When HfZrS3Te (space group Pm) is calculated with HSE06+D3, the mean interlayer distance is 6.379 Å.
We ran r2SCAN on orthorhombic NdPdCd2 (space group Cmcm) and found that its absorption cross section per particle volume (C_abs/V) for a small sphere immersed in water, 400 to 700 nm is 16 μm²/μm³ and its absorption cross section per particle volume (C_abs/V) for a small sphere immersed in water, 700 to 1350 nm is 6.3 μm²/μm³.
When triclinic CuAgZnSiSTe3 (space group P1) (+1.6% biaxial strain in the (001) plane) is calculated with PBEsol0, the computed band gap is 1.62 eV.
When the (100) surface of TiV2N (space group P4/nmm) (9.0 Å film) is calculated with HSE06 (remark: doubtful: it includes the strain energy of another functional's geometry), the surface energy γ is 2.86 J/m2.
We ran r²SCAN+rVV10 on Ba3Au2Zn2Sb4 (space group P-3m1) and found that its elastic tensor component C11 is 106 GPa, its elastic tensor component C12 is 39.7 GPa, its elastic tensor component C13 is 26.1 GPa, its elastic tensor component C33 is 71.3 GPa, its elastic tensor component C44 is 18.8 GPa and its elastic tensor component C14 is -5.7 GPa.
When Hf2Ta2Ru (space group I4/mmm) is calculated with r2SCAN, the average partial charge on hafnium by Bader partitioning is 1.22 e, the average partial charge on tantalum by Bader partitioning is -0.37 e and the average partial charge on ruthenium by Bader partitioning is -1.70 e.
We ran r²SCAN+rVV10 with HSE06 band edges on F at the S position (F_S) in triclinic NbS3 (site 2i at 0.04 0.13 0.84) and found that its unpaired electron count at charge 0 is 1 and its unpaired electron count at charge -1 is 0.00.
We ran r²SCAN+rVV10 on orthorhombic CsYbGaS3 (space group Cmcm) and found that its magnetisation μ0M is 0.011 T and its spin polarisation P(EF) is -78 %.